Calculated properties

- Mg14CrAl (Amm2): DFT-r2SCAN distance to the convex hull 67 meV atom⁻¹, atomization energy per atom 1.90 eV/atom, N(E_F) 0.38 per eV per atom, band value of the electronic specific heat coefficient 14.6 mJ/(mol K²), ρ 2.02 g/cc
- AgBa (Pnma): DFT-r2SCAN constant-volume heat capacity at 50 K 36.8 J/(mol K), constant-volume heat capacity at 100 K 46.0 J/(mol K), constant-volume heat capacity at 200 K 48.8 J/(mol K), constant-volume heat capacity at 298 K 49.4 J/(mol K), constant-volume heat capacity at 600 K 49.8 J/(mol K), constant-volume heat capacity at 1000 K 49.8 J/(mol K)
- KTlBr2 (P4/mmm): DFT-r2SCAN mean linear expansion coefficient α at 300 K 34.45 ×10⁻⁶ K⁻¹, overall Grueneisen parameter (T = 300 K) 1.640, C_P(T = 300 K) 103.64 J/(mol K), absolute entropy at 298.15 K 218.76 J/(mol K)
- AgPt2PdO6 (Cmmm): PBEsol+DMFT γ_el 13.93 mJ/(mol K²)
- AuEr (Cmcm): DFT-r2SCAN (remark: 4f levels left out) distance to the convex hull 0.0 meV atom⁻¹, N(E_F) 0.65 per eV per atom, band value of the electronic specific heat coefficient 3.08 mJ/(mol K²), ρ 13.25 g/cc, E_form (SOC) -1.009 eV/atom
- Rh2LaSbP (P4/nmm): DFT-r2SCAN distance to the convex hull 0.0 meV atom⁻¹, atomization energy per atom 5.28 eV/atom, N(E_F) 0.44 per eV per atom, band value of the electronic specific heat coefficient 5.20 mJ/(mol K²), ρ 8.51 g/cc, E_form (SOC) -1.127 eV/atom
- Er2SI2 (R-3m): r²SCAN+rVV10, harmonic phonon cutoff frequency from r2SCAN 328 cm-1, S_vib(298 K, r2SCAN) 200.5 J/(mol K), ω of the most imaginary phonon mode (vdW-corrected r2SCAN, negative, 0 if absent) 0 cm-1
- Mg(BF4)2 (magnesium fluoroborate) (C2/m): a learned potential, harmonic, on a structure that the potential relaxed and DFT didn't MLIP ratio of the top to the bottom of the first phonon gap (1 if gapless) 1.57, zero-point energy from a machine-learned potential 86.3 meV atom⁻¹, vibrational entropy at 298 K from a machine-learning potential 220 J/(mol K)
- Ag5Cl2F5 (P-1): DFT-r2SCAN distance to the convex hull 15 meV atom⁻¹, atomization energy per atom 2.84 eV/atom, N(E_F) 0.17 per eV per atom, band value of the electronic specific heat coefficient 4.8 mJ/(mol K²), ρ 5.89 g/cc
- m = 7 monophosphate tungsten bronze W7O25P2: r²SCAN+U distance to the convex hull 0.0 meV atom⁻¹, N(E_F) 0.06 per eV per atom, band value of the electronic specific heat coefficient 4.8 mJ/(mol K²), ρ 6.21 g/cc, DOS at E_F with SOC 0.08 per eV per atom
- NaP (sodium monophosphide) (P212121): DFT-r2SCAN S_vib(50 K) 6.2 J/(mol K), S_vib(100 K) 20.2 J/(mol K), S_vib(200 K) 44.8 J/(mol K), S_vib(298 K) 62.2 J/(mol K), S_vib(600 K) 95.6 J/(mol K), S_vib(1000 K) 120.6 J/(mol K)
- PtRhNi2Si2 (P4mm): DFT-r2SCAN distance to the convex hull 0.0 meV atom⁻¹, atomization energy per atom 5.66 eV/atom, N(E_F) 0.35 per eV per atom, band value of the electronic specific heat coefficient 4.92 mJ/(mol K²), ρ 10.59 g/cc, E_form (SOC) -0.687 eV/atom
- Zr6Ir7Al16 (Fm-3m): DFT-r2SCAN S_vib(50 K) 64 J/(mol K), S_vib(100 K) 235 J/(mol K), S_vib(200 K) 560 J/(mol K), S_vib(298 K) 806 J/(mol K), S_vib(600 K) 1282 J/(mol K), S_vib(1000 K) 1644 J/(mol K)
- Ir3Mn (Cmcm): PBEsol+DMFT γ_el 15.848 mJ/(mol K²)
- PdRhBaAs2 (I-4m2): DFT-r2SCAN distance to the convex hull 61 meV atom⁻¹, atomization energy per atom 4.30 eV/atom, N(E_F) 0.75 per eV per atom, band value of the electronic specific heat coefficient 8.90 mJ/(mol K²), ρ 7.42 g/cc
- K2MgNpO6 (Fm-3m): DFT-r2SCAN distance to the convex hull 127 meV atom⁻¹, atomization energy per atom 4.86 eV/atom, N(E_F) 0.95 per eV per atom, band value of the electronic specific heat coefficient 22.4 mJ/(mol K²), ρ 5.28 g/cc, E_form (SOC) -2.443 eV/atom
- Sr3CrB3O9 (R-3): r²SCAN+U constant-volume heat capacity at 50 K 38 J/(mol K), constant-volume heat capacity at 100 K 115 J/(mol K), constant-volume heat capacity at 200 K 211 J/(mol K), constant-volume heat capacity at 298 K 266 J/(mol K), constant-volume heat capacity at 600 K 344 J/(mol K), constant-volume heat capacity at 1000 K 376 J/(mol K)
- α-PdTi: DFT-r2SCAN distance to the convex hull 6 meV atom⁻¹, atomization energy per atom 4.94 eV/atom, N(E_F) 0.92 per eV per atom, band value of the electronic specific heat coefficient 4.32 mJ/(mol K²), ρ 8.25 g/cc
- AlGa4Mg2Ba (R-3m): DFT-r2SCAN distance to the convex hull 133 meV atom⁻¹, atomization energy per atom 2.77 eV/atom, N(E_F) 0.38 per eV per atom, band value of the electronic specific heat coefficient 7.20 mJ/(mol K²), ρ 4.51 g/cc
- La4RhIrSe2 (P2/m): r²SCAN+rVV10 distance to the convex hull 55 meV atom⁻¹, atomization energy per atom 5.94 eV/atom, N(E_F) 0.63 per eV per atom, band value of the electronic specific heat coefficient 11.84 mJ/(mol K²), ρ 7.64 g/cc, E_form (SOC) -1.458 eV/atom
- CaPd4ZnAl2 (R-3m): DFT-r2SCAN distance to the convex hull 72 meV atom⁻¹, atomization energy per atom 4.14 eV/atom, N(E_F) 0.36 per eV per atom, band value of the electronic specific heat coefficient 6.80 mJ/(mol K²), ρ 7.22 g/cc
- Al3ZnNb12 (Pmmm): DFT-r2SCAN distance to the convex hull 46 meV atom⁻¹, atomization energy per atom 5.76 eV/atom, N(E_F) 1.27 per eV per atom, band value of the electronic specific heat coefficient 47.8 mJ/(mol K²), ρ 7.56 g/cc
- Cu3AgBr4Cl4 (C2/m): PBEsol+DMFT γ_el 19.64 mJ/(mol K²)
- SnCo2Sc2 (Immm): DFT-r2SCAN distance to the convex hull 81 meV atom⁻¹, atomization energy per atom 4.53 eV/atom, N(E_F) 0.47 per eV per atom, band value of the electronic specific heat coefficient 5.55 mJ/(mol K²), ρ 6.28 g/cc, E_form (SOC) -0.376 eV/atom
- InHfRh2 (I4/mmm): DFT-r2SCAN distance to the convex hull 0.0 meV atom⁻¹, atomization energy per atom 5.78 eV/atom, N(E_F) 0.28 per eV per atom, band value of the electronic specific heat coefficient 2.64 mJ/(mol K²), ρ 12.46 g/cc, E_form (SOC) -0.874 eV/atom
- La2Pt6AlSi (Pmmn): DFT-r2SCAN distance to the convex hull 46 meV atom⁻¹, atomization energy per atom 6.14 eV/atom, N(E_F) 0.47 per eV per atom, band value of the electronic specific heat coefficient 11.0 mJ/(mol K²), ρ 12.55 g/cc, E_form (SOC) -1.085 eV/atom
- delta-aluminium oxide hydroxide (AlO(OH)) (Pmn21): DFT-r2SCAN constant-volume heat capacity at 50 K 1.2 J/(mol K), constant-volume heat capacity at 100 K 8.8 J/(mol K), constant-volume heat capacity at 200 K 33.6 J/(mol K), constant-volume heat capacity at 298 K 50.8 J/(mol K), constant-volume heat capacity at 600 K 75.2 J/(mol K), constant-volume heat capacity at 1000 K 87.2 J/(mol K); vs lab value: Al2O3(H2O) (α): heat capacity = 105.5 J/(mol K) (298 K)
- MoHfTe4 (P2): PBEsol+DMFT γ_el 10.392 mJ/(mol K²)
- amorphous AlTiOx (Al:Ti = 54:46): r²SCAN+rVV10 (remark: a learned potential made the glass) phonon contribution to the entropy at 300 K 1.78 k_B per atom, E_ZPE 83.4 meV atom⁻¹
- AuAg2GeTe4 (I-42m): r²SCAN+rVV10 distance to the convex hull 57 meV atom⁻¹, atomization energy per atom 3.05 eV/atom, N(E_F) 0.48 per eV per atom, band value of the electronic specific heat coefficient 9.12 mJ/(mol K²), ρ 6.85 g/cc, E_form (SOC) -0.017 eV/atom
- Al2AgZr (P4/mmm): DFT-r2SCAN distance to the convex hull 68 meV atom⁻¹, atomization energy per atom 4.32 eV/atom, N(E_F) 0.34 per eV per atom, band value of the electronic specific heat coefficient 3.24 mJ/(mol K²), ρ 5.95 g/cc
- Pt2BaS3 (P41212): DFT-r2SCAN constant-volume heat capacity at 50 K 51.0 J/(mol K), constant-volume heat capacity at 100 K 85.8 J/(mol K), constant-volume heat capacity at 200 K 121.2 J/(mol K), constant-volume heat capacity at 298 K 135.0 J/(mol K), constant-volume heat capacity at 600 K 145.8 J/(mol K), constant-volume heat capacity at 1000 K 148.2 J/(mol K)